compound  space group  method  remark  result
Cs1 K1 Mo3 O10  Pnma  r2SCAN+U+rVV10  -  magnetic moment 0.00 μB/formula unit
I4 K2 O1 Sr2  Ibam  r2SCAN+rVV10  -  total spin moment 0.00 μB per formula unit
Ba1 Bi1 O6 Rh1  P312  BEEF-vdW  another spin order may be lower  total spin moment 2.00 μB per formula unit
Li5 Na3 O8 Si2  C2/c  r2SCAN  -  magnetic moment 0.00 μB/formula unit
Co1 Ge2 Pd3  P3m1  OFR2  another spin order may be lower  net moment per formula unit 0.92 μB
Na1 O4 Tl2 V1  Imm2  r2SCAN  -  net moment 0.00 μB per formula unit
Bi2 Ca3 Tl1  P4/mmm  r2SCAN+rVV10  -  net moment 0.00 μB per formula unit
Al1 Mg2 O5 V1  Cc  PBE+U  another spin order may be lower  total magnetic moment 2.00 μB per formula unit
Cu3 F8 Se1  C222  PBEsol  another spin order may be lower  magnetic moment 1.00 μB/formula unit
Li2 Mg1 Pu1 S4  P2/m  r2SCAN  -  magnetic moment 0.00 μB per formula unit
Mn3 Sn2  Pnma  N12  -  net moment 6.24 μB per formula unit
PtSnTe  Pca21  PBE  -  magnetic moment per formula unit 0.00 μB
Cd4ZnS5  I-4  r2SCAN  -  net moment 0.00 μB/formula unit
KLaF4  P21/m  r2SCANh  -  total magnetic moment per formula unit 0.00 μB
Cs2CrClBr5  I4mm  PBEsol  another spin order may be lower  net moment per formula unit 2.11 μB
Si16 V1 Zr15  Cm  PBEsol  -  total magnetic moment 0.00 μB/formula unit